Simulation summary

r²SCAN predicts that the Ir1 Zr4(110) surface (I4/m, #87) has a surface energy per unit area of 1.64 J m-2.

r²SCAN gives the Cu1 F6 Nb1(100) surface (Fm-3m, #225) (outermost layer F, subsurface CuNbF4) a surface energy per unit area of 0.12 J m-2.

r²SCAN gives the Ba2 Se4 Si1(001) surface (P2_1/m, #11) a surface energy per unit area of 0.36 J m-2.

r2SCAN+rVV10 gives the In3 S4(0001) surface (R-3m, #166) a surface energy per unit area of 0.14 J m-2.